First-principles data

r2SCAN+rVV10 predicts that Ba3Br4Cl2 [P1] has a magnetic moment per atom of 0.00 μB per atom. r2SCAN+U gives Tl4PbPu3O12 [Im-3m] a magnetic moment per atom of 0.00 μB per atom. HSE06 predicts that CoCuPt8 [Cmmm] has a magnetic moment per atom of 0.56 μB per atom. r2SCAN predicts that Cs6KCaV2SbO8 [P63/mmc] has a magnetic moment per atom of 0.00 μB per atom. r2SCAN predicts that BaSrCa2Au [P4/mmm] has a magnetic moment per atom of 0.05 μB per atom. r2SCAN predicts that Ti3Rh6MnFe2 [C2/m] (remark: not the ground state) has a magnetic moment per atom of 1.02 μB per atom. r2SCAN+rVV10 gives V2Ni3 [Cmcm] a magnetic moment per atom of 0.40 μB per atom. r2SCAN predicts that Nowotny–Juza LiCdP has a magnetic moment per atom of 0.00 μB per atom. r2SCAN gives Sr2NiTeO6 [Immm] (spins up-up-down) a magnetic moment per atom of 0.07 μB per atom. r2SCAN+rVV10 gives pyrochlore Bi2Tc2O7 a magnetic moment per atom of 0.00 μB per atom. r2SCAN predicts that pyrochlore Gd2Ru2O7 has a magnetic moment per atom of 0.00 μB per atom. r2SCAN gives CaZn2As2 [P-3m1] a magnetic moment per atom of 0.00 μB per atom. r2SCAN predicts that K2Rh2NpS6 [C2/m] has a magnetic moment per atom of 0.00 μB per atom. r2SCAN predicts that TlCa4Ti2Ta3O16 [P21/c] has a magnetic moment per atom of 0.00 μB per atom. r2SCAN predicts that Sr3Li2Fe2O5Se2 [I4/mmm] has a magnetic moment per atom of 0.67 μB per atom. r2SCAN+rVV10 predicts that Cu2MgSiTe4 [C2] has a magnetic moment per atom of 0.00 μB per atom. PBEsol gives MgMoF6 [P-31c] a magnetic moment per atom of 0.25 μB per atom. r2SCAN predicts that orthorhombic MnNiGe [Pnma] (remark: the magnetic order is undecided) has a magnetic moment per atom of 1.11 μB per atom. r2SCAN gives Ba2CuTeO6 [P-1] a magnetic moment per atom of 0.00 μB per atom. r2SCAN+U predicts that Li2PbNiO4 [Imma] has a magnetic moment per atom of 0.00 μB per atom. r2SCAN predicts that VCrPt6 [P4/mmm] (-0.75% biaxial strain in the (001) plane) has a magnetic moment per atom of 0.53 μB per atom. r2SCAN gives CaIn2S4 [Imma] a magnetic moment per atom of 0.00 μB per atom. r2SCAN gives In2N [P4/nmm] a magnetic moment per atom of 0.00 μB per atom. r2SCAN gives RbLuO2 [R-3m] a magnetic moment per atom of 0.00 μB per atom. r2SCAN+U predicts that Fe2O(AsO4) [C2/c] has a magnetic moment per atom of 0.00 μB per atom. r2SCAN gives Mg2VN2F [P63/mmc] a magnetic moment per atom of 0.00 μB per atom. r2SCAN predicts that perovskite LaScO3 has a magnetic moment per atom of 0.00 μB per atom. r2SCAN predicts that Ca2AlF7 [Pnma] has a magnetic moment per atom of 0.00 μB per atom. mTASK gives Ni2Co5Ru3 [Amm2] a magnetic moment per atom of 1.38 μB per atom. r2SCAN+U predicts that BaFe(AsO4)2 [C2] has a magnetic moment per atom of 0.50 μB per atom. r2SCAN predicts that Ni2Pt [P1] has a magnetic moment per atom of 0.65 μB per atom. r2SCAN gives CaGa2WTe6 [P-31m] a magnetic moment per atom of 0.00 μB per atom.